Calculated properties

Formula, Symmetry, Theory, Result
Ga₃IrSc₃Si₂, No. 189, r2SCAN, V/N 16.9 Å³/atom
CrCu₃S₄, No. 215, r2SCAN, interband contribution to ε2 at 3 eV 5.8; interband contribution to ε2 at 5 eV 3.3
AlCrRh₂, No. 123, r2SCAN, unscreened intraband plasma energy 3.30 eV; smallest eigenvalue of the unscreened plasma frequency tensor 3.23 eV; ħω of the lowest plasmon 17.43 eV; solar absorptance αs (opaque) 43 %; visible light transmittance of a 10 nm film 22 %; hyperbolic spectral bandwidth Δ(ħω) 0.00 eV
PdAg3Zn4, Pmna, r2SCAN, L* 85; CIELAB red-green coordinate a* 5; b* coordinate in CIELAB colour space 5; C* 7
MgAg2Au9, P4/mmm, r2SCAN, enthalpy of formation -0.17 eV per atom
Ag2Zn(CO3)2, R-3, HSE06, electronic contribution to the dielectric constant 3.37; refraction index 1.84; birefringence magnitude 0.219; reflectivity below the band gap 0.087; electronic polarizability 12.9 Å³ per formula unit
C13H14O3S, P-1, r2SCAN+rVV10, ΔE_hull 157 meV atom⁻¹; cohesive energy (E_coh) 4.90 eV per atom; calculated density 1.44 g/cm^3
Ni3PoO6, R3, r2SCAN+U, average Ni Bader charge 1.36 e; average Po Bader charge 2.87 e; average O Bader charge -1.16 e
CsN₂V, No. 227, HSE06, calculated energy gap 1.29 eV
Ir₂Pt₂Rh, No. 12, r2SCAN, L* 90; CIELAB red-green coordinate a* 0.00; b* coordinate in CIELAB colour space 1; C* 1
Cl₂Li₅S₄Sb, No. 38, r2SCAN shifted to the HSE06 gap, photon energy at which the direct absorption coefficient reaches 1 μm⁻¹ 3.49 eV; calculated optical absorption onset relative to Eg 0.19 eV; photon energy at which the direct absorption coefficient reaches 10 μm⁻¹ 3.70 eV; α_direct at λ = 589 nm 0.00 per μm; photovoltaic efficiency limit of a 0.5 μm film from direct optical transitions 1.3 %
Ba2Au2SbAs, P-6m2, r2SCAN+rVV10, reflectivity (450 nm) 39 %; reflectivity (550 nm) 48 %; reflectivity (633 nm) 47 %; reflectivity (650 nm) 46 %